DFT results

SiTe2(0001) (P-3m1) deposited on Al(111) (Fm-3m)
functional: r2SCAN+rVV10
ideal work of separation (W_sep): 0.82 J/m2
minimum interfacial distance: 2.71 Å
contact potential: 0.83 eV

LiZn(100) (Fd-3m) deposited on Pt2Si(100) (I4/mmm)
functional: r2SCAN+rVV10
ideal work of separation (W_sep): 2.71 J/m2
minimum interfacial distance: 2.36 Å
contact potential: -1.98 eV

Cu(001) on IrO2(110) (rutile structure)
functional: r2SCAN+rVV10
separation work: 2.59 J/m2
work of adhesion (lesser of the work of separation and twice the metal surface energy): 2.59 J/m2
Young contact angle θY: 74 deg
separation between the metal and substrate slabs: 1.37 Å

TiO(20-1) (C2/m) deposited on CsPbBr3(100) (Pm-3m)
functional: r2SCAN+rVV10
remark: this method failed a lab check: work of separation
ideal work of separation (W_sep): 1.03 J/m2

GaGeTe(0001) (R-3m) deposited on SrMg2Bi2(0001) (P-3m1)
functional: r2SCAN+rVV10
ideal work of separation (W_sep): 0.29 J/m2
minimum interfacial distance: 3.28 Å

Ru2B3(10-10) (P63/mmc) deposited on RbTmO2(10-14) (R-3m), fit 2
functional: r2SCAN+rVV10
remark: this method failed a lab check: work of separation
ideal work of separation (W_sep): 1.22 J/m2

Cu2SnTe3(010) (Imm2) deposited on TeO2(101) (P41212)
functional: r2SCAN+rVV10
remark: this method failed a lab check: work of separation
ideal work of separation (W_sep): 0.255 J/m2

BaTiO3(110) (P4mm) deposited on BaSnO3(110) (Pm-3m), fit 2
functional: r2SCAN+rVV10
ideal work of separation (W_sep): 3.05 J/m2
minimum interfacial distance: 1.95 Å
interface dipole potential: -0.451 eV